Q: What does r2SCAN give for CuMgP (space group Pnma)?
A: The theoretical density at a temperature of 300 K is 4.40 g/cc, the static bulk modulus is 101 GPa, the bulk modulus at 0 K is 98 GPa, the bulk modulus at 300 K is 94 GPa, the heat capacity at constant pressure (T = 300 K) is 70.8 J/(mol K) and the gravimetric heat capacity (T = 300 K) is 0.596 J/(g K).

Task: estimate the r2SCAN result for rhombohedral beta-CuSCN.
Answer: theoretical density at a temperature of 300 K 2.93 g/cc, static bulk modulus 45 GPa, bulk modulus at 0 K 43 GPa, bulk modulus at 300 K 42 GPa, heat capacity at constant pressure (T = 300 K) 78.4 J/(mol K) and gravimetric heat capacity (T = 300 K) 0.645 J/(g K)
In the lab, CuSCN (phase not stated) shows a density of 2.846 g/cm³.

Task: estimate the r2SCAN result for Au (space group Fm-3m).
Answer: theoretical density at a temperature of 300 K 18.33 g/cc, static bulk modulus 153 GPa, bulk modulus at 0 K 151 GPa, bulk modulus at 300 K 139 GPa, heat capacity at constant pressure (T = 300 K) 26.3 J/(mol K) and gravimetric heat capacity (T = 300 K) 0.134 J/(g K)
In experiments on it, the density is 19.32 g/cm³ (fcc, 273 K), the bulk modulus is 166 GPa (approximate) and the heat capacity is 25.5 J/(mol K) (fcc, 273 to 373 K).